ZnRhCa in Imma, #74
functional: r²SCAN
energy above the convex hull: 0.0 meV/atom
E_coh: 3.51 eV per atom
DOS(EF): 0.47 per eV per atom
Sommerfeld parameter γ from the bare DOS at EF: 3.30 mJ/(mol K²)
theoretical density: 6.44 g/cc

Fe3Nb2Ge in P63/mmc, #194
functional: r²SCAN
energy above the convex hull: 19 meV/atom
E_coh: 5.36 eV per atom
DOS(EF): 0.81 per eV per atom
Sommerfeld parameter γ from the bare DOS at EF: 11.40 mJ/(mol K²)
theoretical density: 8.50 g/cc

Al2MgY in P4/mmm, #123
functional: r²SCAN
energy above the convex hull: 79 meV/atom
E_coh: 3.61 eV per atom
DOS(EF): 0.28 per eV per atom
Sommerfeld parameter γ from the bare DOS at EF: 2.64 mJ/(mol K²)
theoretical density: 3.33 g/cc

Zr3Ni6Al2 in Im-3m
functional: r²SCAN
energy above the convex hull: 14 meV/atom
E_coh: 5.32 eV per atom
DOS(EF): 0.76 per eV per atom
Sommerfeld parameter γ from the bare DOS at EF: 19.6 mJ/(mol K²)
theoretical density: 7.25 g/cc